DFT results

SevenNet-0 (machine-learned potential) gives VP<sub>2</sub> (vanadium diphosphide) in C2/m a cell volume V (12 atoms) of 164.6 Å³.
GFN1-xTB (tight binding) gives TaNbW<sub>2</sub>S<sub>8</sub> in P-6m2 a cell volume V of 202.2 Å³, a number of atoms in the cell of 12 and a volume per atom of 16.85 Å³.
BEEF-vdW predicts that La<sub>2</sub>Sc<sub>2</sub>AlN<sub>5</sub> in R3m has a cell volume V (hexagonal axes) of 407.6 Å³ and a number of atoms in the cell of 30.
r2SCANh predicts that Cr<sub>23</sub>C<sub>6</sub> in Fm-3m has a cell volume V (Z = 4) of 1364 Å³ and a volume per atom of 11.76 Å³.
r2SCAN gives Ag<sub>2</sub>BeSiSe<sub>4</sub> in I-4 a cell volume V (Z = 2) of 357.4 Å³.
PET-OMat-S+D3(BJ) (machine-learned potential) predicts that CuGaSeTe in I2<sub>1</sub>2<sub>1</sub>2<sub>1</sub> has a cell volume V of 388.3 Å³ and a number of atoms in the cell of 16.
r2SCAN0 gives Ta3N5 in Cmcm a cell volume V of 403.8 Å³ and a number of formula units Z of 4.
rMS-RPBEl gives KNa<sub>4</sub>I<sub>5</sub> in R-3m a cell volume V (hexagonal axes) of 1189 Å³ and a number of atoms in the cell of 30.
PBEsol gives SrCaTi2O6 in P4/mmm a cell volume V of 115.7 Å³, a number of atoms in the cell of 10 and a volume per atom of 11.57 Å³.
r2SCAN gives SrCaMgAsP in Cmc2<sub>1</sub> a cell volume V of 512.7 Å³, a number of formula units Z of 4 and a volume per atom of 25.64 Å³.
PBEsol gives Ga6AlInAs6Sb2 in Pm a cell volume V (16 atoms) of 397.6 Å³.
r2SCAN predicts that MnCo<sub>3</sub>Ge<sub>2</sub> in P-3m1 has a cell volume V (12 atoms) of 140.8 Å³.
PBE predicts that Hf<sub>2</sub>Zr<sub>2</sub>N<sub>3</sub> in R3m has a cell volume V (hexagonal axes, Z = 3) of 287.0 Å³.
r2SCAN+D4 gives Ag<sub>7</sub>BiC<sub>32</sub>N<sub>24</sub> in Cm a cell volume V (128 atoms) of 1952 Å³.
r2SCAN predicts that RhPt<sub>12</sub>Ga<sub>3</sub> in P4/mmm has a cell volume V of 239.4 Å³ and a number of atoms in the cell of 16.
PBEsol predicts that Au2Ga3Al3 in P-4m2 has a cell volume V of 134.3 Å³ and a number of formula units Z of 1.
r2SCAN gives SrGd<sub>2</sub>HfO<sub>6</sub> in Cmc2<sub>1</sub> a cell volume V (40 atoms) of 606.4 Å³.
LDA gives IrAg in Pm-3m a cell volume V of 29.77 Å³, a number of atoms in the cell of 2 and a volume per atom of 14.89 Å³.
RPBE predicts that potassium-intercalated graphite (KC<sub>8</sub>) has a cell volume V of 958.4 Å³, a number of atoms in the cell of 72 and a volume per atom of 13.31 Å³.
r2SCAN gives ScZr3Sb2P2 in Cm a cell volume V of 342.7 Å³, a number of formula units Z of 2 and a volume per atom of 21.42 Å³.
r2SCAN predicts that BaAuInGe<sub>2</sub> in I-4m2 has a cell volume V (Z = 2) of 243.9 Å³.
rigid-ion Morse (force field) gives SrAl<sub>2</sub>ZrO<sub>6</sub> in Imm2 a cell volume V (20 atoms) of 210.3 Å³.
PBEsol gives Rb3Ti3O(PO4)3(P2O7) in Pca21 a cell volume V (Z = 4) of 1726 Å³.
r2SCAN+rVV10 gives K2S2 in P-62m a cell volume V of 357.4 Å³, a number of formula units Z of 3 and a volume per atom of 29.78 Å³.
r2SCAN+U+rVV10 predicts that CoSnF4 in P2/c has a cell volume V (Z = 2) of 168.0 Å³.
LAK gives zinc-blende indium antimonide in F-43m a cell volume V of 300.4 Å³ and a number of formula units Z of 4.
r2SCAN+D3(BJ) predicts that C<sub>17</sub>H<sub>15</sub>NO<sub>4</sub> in P1 (remark: doubtful: the cell isn't fully relaxed) has a cell volume V (37 atoms) of 343.4 Å³ and a volume per atom of 9.281 Å³.
PBEsol predicts that In<sub>2</sub>AlAsSb<sub>2</sub> in P1 has a cell volume V (6 atoms) of 182.8 Å³.
r2SCAN gives MgZnGeO<sub>4</sub> in Imma a cell volume V (Z = 4) of 287.5 Å³ and a volume per atom of 10.27 Å³.
PET-MAD-S 1.6 (machine-learned potential) predicts that BaLaAg<sub>2</sub>Sb<sub>2</sub> in P-3m1 has a cell volume V of 176.9 Å³ and a number of formula units Z of 1.
r2SCAN+D3(BJ) predicts that HfTiZr<sub>2</sub>O<sub>8</sub> in C2 has a cell volume V of 318.7 Å³ and a number of formula units Z of 2.
PBE+U predicts that rock-salt neodymium monotelluride has a cell volume V (8 atoms) of 258.5 Å³ and a volume per atom of 32.31 Å³.